| compound | space group | method | result | experimental value |
|---|---|---|---|---|
| C9H18N2O3S | P-1, no. 2 | r2SCAN+rVV10 shifted to the HSE06 gap | RI (long-wavelength limit) 1.60; ε_inf 2.55; index of refraction n for 589 nm light 1.61; zero-frequency electronic birefringence Δn(0) 0.118; birefringence Δn at 589 nm 0.126; Abbe number 56 | - |
| CdK2GeTe4 | I-42m, no. 121 | r2SCAN+rVV10 shifted to the HSE06 gap | RI (long-wavelength limit) 2.68; ε_inf 7.17; index of refraction n for 589 nm light 3.21; zero-frequency electronic birefringence Δn(0) 0.305; birefringence Δn at 589 nm 0.450; direct absorption edge (α = 1 μm⁻¹) 1.88 eV | - |
| ZnTa4Te4Se4 | F-43m | r2SCAN+rVV10 shifted to the HSE06 gap | RI (long-wavelength limit) 3.86; ε_inf 14.9; index of refraction n for 589 nm light 2.74; direct absorption edge (α = 1 μm⁻¹) 1.07 eV; computed absorption edge offset above Eg 0.28 eV; direct absorption edge (α = 10 μm⁻¹) 1.22 eV | - |
| SrIF | P4/nmm | r2SCAN+rVV10 shifted to the HSE06 gap | RI (long-wavelength limit) 1.87; ε_inf 3.49; index of refraction n for 589 nm light 1.91; zero-frequency electronic birefringence Δn(0) 0.057; birefringence Δn at 589 nm 0.062; Abbe number 31 | - |
| TlFr2F3 | Cmcm, no. 63 | r2SCAN shifted to the HSE06 gap | RI (long-wavelength limit) 1.75; ε_inf 3.06; index of refraction n for 589 nm light 1.79; zero-frequency electronic birefringence Δn(0) 0.040; birefringence Δn at 589 nm 0.065; Abbe number 23 | - |
| LaKTeSe | R3m, no. 160 | r2SCAN+rVV10 shifted to the HSE06 gap | RI (long-wavelength limit) 2.36; ε_inf 5.56; index of refraction n for 589 nm light 2.57; zero-frequency electronic birefringence Δn(0) 0.142; birefringence Δn at 589 nm 0.222; direct absorption edge (α = 1 μm⁻¹) 2.92 eV | - |
| Li2(N2H4)(BH4)2 | P212121 | r2SCAN+rVV10 shifted to the HSE06 gap | RI (long-wavelength limit) 1.56; ε_inf 2.44; index of refraction n for 589 nm light 1.58; zero-frequency electronic birefringence Δn(0) 0.034; birefringence Δn at 589 nm 0.035; Abbe number 55 | - |
| Au3Rb2Cs | P4/mmm, no. 123 | r2SCAN shifted to the HSE06 gap | RI (long-wavelength limit) 2.51; ε_inf 6.29; index of refraction n for 589 nm light 3.18; zero-frequency electronic birefringence Δn(0) 0.024; birefringence Δn at 589 nm 0.136; direct absorption edge (α = 1 μm⁻¹) 1.78 eV | - |
| Sr3AlSb3 | Cmce | r2SCAN+rVV10 shifted to the HSE06 gap | RI (long-wavelength limit) 3.04; ε_inf 9.25; index of refraction n for 589 nm light 3.74; zero-frequency electronic birefringence Δn(0) 0.110; birefringence Δn at 589 nm 0.194; direct absorption edge (α = 1 μm⁻¹) 1.47 eV | - |
| PtLa2O2 | I4/mmm, no. 139 | r2SCAN shifted to the HSE06 gap | RI (long-wavelength limit) 3.33; ε_inf 11.1; zero-frequency electronic birefringence Δn(0) 0.724; birefringence Δn at 589 nm 1.231; direct absorption edge (α = 1 μm⁻¹) 1.43 eV | - |
| C16H8F6 | C2/c | r2SCAN+rVV10 shifted to the HSE06 gap | RI (long-wavelength limit) 1.78; ε_inf 3.17; index of refraction n for 589 nm light 1.84; zero-frequency electronic birefringence Δn(0) 0.474; birefringence Δn at 589 nm 0.542; Abbe number 17 | - |
| GdLiTe2 | R-3m, no. 166 | r2SCAN+rVV10 shifted to the HSE06 gap | RI (long-wavelength limit) 2.80; ε_inf 7.86; index of refraction n for 589 nm light 3.30; zero-frequency electronic birefringence Δn(0) 0.133; birefringence Δn at 589 nm 0.310; direct absorption edge (α = 1 μm⁻¹) 2.11 eV | - |
| Sr3Lu4O9 | R3 | r2SCAN shifted to the HSE06 gap | RI (long-wavelength limit) 1.89; ε_inf 3.58; index of refraction n for 589 nm light 1.92; zero-frequency electronic birefringence Δn(0) 0.017; birefringence Δn at 589 nm 0.020; Abbe number 43 | - |
| SrSe2O5 | P-1, no. 2 | r2SCAN shifted to the HSE06 gap | RI (long-wavelength limit) 1.83; ε_inf 3.35; index of refraction n for 589 nm light 1.86; zero-frequency electronic birefringence Δn(0) 0.077; birefringence Δn at 589 nm 0.084; Abbe number 33 | - |
| InTlI2 | Amm2, no. 38 | r2SCAN shifted to the HSE06 gap + SOC | RI (long-wavelength limit) 2.80; ε_inf 7.84; index of refraction n for 589 nm light 3.39; zero-frequency electronic birefringence Δn(0) 0.143; birefringence Δn at 589 nm 0.334; direct absorption edge (α = 1 μm⁻¹) 1.84 eV | - |
| demicheleite-(Cl) (BiSCl) | Pnma | r2SCAN+rVV10 shifted to the HSE06 gap | RI (long-wavelength limit) 2.68; ε_inf 7.17; index of refraction n for 589 nm light 2.89; zero-frequency electronic birefringence Δn(0) 0.219; birefringence Δn at 589 nm 0.273; direct absorption edge (α = 1 μm⁻¹) 2.95 eV | - |
| NpAg2I8 | C2/m, no. 12 | r2SCAN+rVV10 shifted to the HSE06 gap | RI (long-wavelength limit) 2.29; ε_inf 5.26; index of refraction n for 589 nm light 2.61; zero-frequency electronic birefringence Δn(0) 0.390; birefringence Δn at 589 nm 0.773; direct absorption edge (α = 1 μm⁻¹) 1.85 eV | - |
| KAs4O6Cl | P6/mmm, no. 191 | r2SCAN+rVV10 shifted to the HSE06 gap | RI (long-wavelength limit) 1.89; ε_inf 3.58; index of refraction n for 589 nm light 1.94; zero-frequency electronic birefringence Δn(0) 0.137; birefringence Δn at 589 nm 0.153; Abbe number 28 | - |
| Pa2N2S | P-3m1, no. 164 | r2SCAN shifted to the HSE06 gap | RI (long-wavelength limit) 6.80; ε_inf 46.2; index of refraction n for 589 nm light 2.80; zero-frequency electronic birefringence Δn(0) 0.749; birefringence Δn at 589 nm 0.442; direct absorption edge (α = 1 μm⁻¹) 0.30 eV | - |
| HfPdSe2 | P2_1/c, no. 14 | r2SCAN+rVV10 shifted to the HSE06 gap | RI (long-wavelength limit) 3.36; ε_inf 11.3; index of refraction n for 589 nm light 3.88; zero-frequency electronic birefringence Δn(0) 0.707; birefringence Δn at 589 nm 0.816; direct absorption edge (α = 1 μm⁻¹) 1.05 eV | - |
| CrI3 | R-3, no. 148 | r2SCAN+U+rVV10 shifted to the HSE06 gap | RI (long-wavelength limit) 2.54; ε_inf 6.44; index of refraction n for 589 nm light 3.44; zero-frequency electronic birefringence Δn(0) 0.119; birefringence Δn at 589 nm 0.307; direct absorption edge (α = 1 μm⁻¹) 2.03 eV | - |
| ordered Rb0.5Li0.5TbS2 | Cmcm, no. 63 | r2SCAN shifted to the HSE06 gap | RI (long-wavelength limit) 2.23; ε_inf 4.96; index of refraction n for 589 nm light 2.34; zero-frequency electronic birefringence Δn(0) 0.051; birefringence Δn at 589 nm 0.068; Abbe number 14 | - |
| RhBiBr6 | C2, no. 5 | r2SCAN+rVV10 shifted to the HSE06 gap | RI (long-wavelength limit) 2.30; ε_inf 5.31; index of refraction n for 589 nm light 2.47; zero-frequency electronic birefringence Δn(0) 0.077; birefringence Δn at 589 nm 0.093; direct absorption edge (α = 1 μm⁻¹) 2.54 eV | - |
| BaSCl | Immm, no. 71 | r2SCAN+rVV10 shifted to the HSE06 gap | RI (long-wavelength limit) 1.87; ε_inf 3.49; index of refraction n for 589 nm light 1.91; zero-frequency electronic birefringence Δn(0) 0.065; birefringence Δn at 589 nm 0.068; Abbe number 29 | - |
| HfIn2F6 | P-3m1, no. 164 | r2SCAN+rVV10 shifted to the HSE06 gap | RI (long-wavelength limit) 1.84; ε_inf 3.40; index of refraction n for 589 nm light 1.91; zero-frequency electronic birefringence Δn(0) 0.104; birefringence Δn at 589 nm 0.135; Abbe number 17 | - |
| CsNaTlBr3 | P21/m | r2SCAN+rVV10 shifted to the HSE06 gap | RI (long-wavelength limit) 1.88; ε_inf 3.52; index of refraction n for 589 nm light 1.94; zero-frequency electronic birefringence Δn(0) 0.070; birefringence Δn at 589 nm 0.083; Abbe number 20 | - |
| Gd2GeB2O8 | Pbcn, no. 60 | r2SCAN shifted to the HSE06 gap | RI (long-wavelength limit) 1.83; ε_inf 3.35; index of refraction n for 589 nm light 1.85; zero-frequency electronic birefringence Δn(0) 0.038; birefringence Δn at 589 nm 0.039; Abbe number 67 | - |
| TbGdRb2Te4 | P-3m1, no. 164 | r2SCAN+rVV10 shifted to the HSE06 gap | RI (long-wavelength limit) 2.49; ε_inf 6.19; index of refraction n for 589 nm light 2.82; zero-frequency electronic birefringence Δn(0) 0.148; birefringence Δn at 589 nm 0.301; direct absorption edge (α = 1 μm⁻¹) 2.50 eV | - |
| ScSr2O3I | P4/nmm, no. 129 | r2SCAN+rVV10 shifted to the HSE06 gap | RI (long-wavelength limit) 1.96; ε_inf 3.86; index of refraction n for 589 nm light 2.01; zero-frequency electronic birefringence Δn(0) 0.024; birefringence Δn at 589 nm 0.027; Abbe number 32 | - |
| Al2O3 | Pbcn, no. 60 | r2SCAN shifted to the HSE06 gap | RI (long-wavelength limit) 1.74; ε_inf 3.04; index of refraction n for 589 nm light 1.76; zero-frequency electronic birefringence Δn(0) 0.003; birefringence Δn at 589 nm 0.003; Abbe number 88 | Al2O3 (corundum, R-3c): refractive index 1.768 (at 589.3 nm, birefringent); Al2O3 (phase not stated): electronic permittivity 3.1 (square of refractive index), size of the birefringence 0.008 |
| CuC2NH2Br | P-1, no. 2 | r2SCAN+rVV10 shifted to the HSE06 gap | RI (long-wavelength limit) 2.03; ε_inf 4.11; index of refraction n for 589 nm light 2.23; zero-frequency electronic birefringence Δn(0) 0.347; birefringence Δn at 589 nm 0.576; direct absorption edge (α = 1 μm⁻¹) 2.44 eV | - |
| CaWO4 | I41/a | r2SCAN shifted to the HSE06 gap | RI (long-wavelength limit) 1.98; ε_inf 3.91; index of refraction n for 589 nm light 2.01; zero-frequency electronic birefringence Δn(0) 0.042; birefringence Δn at 589 nm 0.045; Abbe number 38 | refractive index 1.92 (at 430 nm), electronic permittivity 3.75 (scheelite, along c), size of the birefringence 0.016 (scheelite, at 589 nm, natural) |